Simulation summary

| Formula | Symmetry | Case | Theory | Remark | Result |
|---|---|---|---|---|---|
| bilayer Bi | - | - | r2SCAN+rVV10 | - | work of separation W_sep 0.383 J/m2; shear stiffness per unit area 39.3 GPa/nm; interlayer gap measured between outermost atom centers 2.659 Å |
| H3MgN2Rb | Pnma | - | HSE06 | - | theoretical minimum direct energy gap 3.18 eV; theoretical band gap including spin-orbit coupling 3.18 eV |
| AlSiTe | R-3m | free holes | HSE06 + SOC | - | thermoelectric power at 900 K and a carrier density of 1e+18 cm⁻³ 549 μV K⁻¹; thermoelectric power at 900 K and a carrier density of 1e+19 cm⁻³ 353 μV K⁻¹; thermoelectric power at 900 K and a carrier density of 1e+20 cm⁻³ 169 μV K⁻¹ |
| ordered Ge3.5Si3.5C | Cm | neutral H interstitial defect (H_i), 32 atoms per supercell | SCAN+rVV10 | doubtful: the moment doesn't fit the electron count, so bands are partly filled on this k-mesh | theoretical energy gap between occupied and unoccupied states 0.000 eV |
| BiCaFe2O6 | R3 | - | r2SCAN+U | - | atomic volume 12.0 Å³ per atom |
| Cr2Li4O10Si3 | C2/c | - | r2SCAN+U | - | n(Cr 3d) per atom summed over filled states 4.4; centre of gravity of the occupied Cr 3d states with respect to the top of the valence band -1.53 eV; n(Si 3p) per atom summed over filled states 0.9; centre of gravity of the occupied Si 3p states with respect to the top of the valence band -6.68 eV; n(O 2p) per atom summed over filled states 5.2; centre of gravity of the occupied O 2p states with respect to the top of the valence band -5.09 eV |
| CaNa2O6Os | P21/c | - | r2SCAN | - | band gap E_g neglecting spin-orbit coupling (r2SCAN) 1.34 eV |
| C4O4Ru | Ibam | vacancy on the C sublattice (VC), 8j site at (0.26, 0.94, 0) | r2SCAN+rVV10 with HSE06 band edges | - | number of unpaired spins in charge state 0 0.00; number of unpaired spins in charge state -1 1; number of unpaired spins in charge state -2 0.00 |
| C3MoY3 | Cmcm | - | r2SCAN | metallic, and in good metals electrons carry most of the heat | K/μ 1.81; longitudinal wave velocity 6.21 km s⁻¹; transverse acoustic velocity 3.50 km s⁻¹; average elastic wave velocity v_m 3.90 km s⁻¹; Debye temperature 449 K; minimum lattice thermal conductivity κ_min 1.1 W/mK |
| Ba4BiScTi4O15 | Cmmm | - | r2SCAN | - | average partial charge on barium by Bader partitioning 1.57 e; average partial charge on bismuth by Bader partitioning 1.92 e; average partial charge on scandium by Bader partitioning 2.08 e; average partial charge on titanium by Bader partitioning 2.33 e; average partial charge on oxygen by Bader partitioning -1.31 e |
| AlGaHf | Cmmm | - | r2SCAN | - | bulk resistivity times mean free path along the axis where the product is largest 28.7 ×10⁻¹⁶ Ω m² |
| F8MgNbO2V | Cm | uniaxial strain ε = +2.4% along [100] | PBEsol+DMFT | - | theoretical electronic band gap 2.54 eV |